First-principles data

[vdW-DF-C09] Ga3SSbSe4Te in Cm, monoclinic (remark: doubtful: it includes the strain energy of another functional's geometry): mixing enthalpy with respect to Cm SbGa3Se4Te2 and Cm SbGa3Se4S2 = 18.75 meV/atom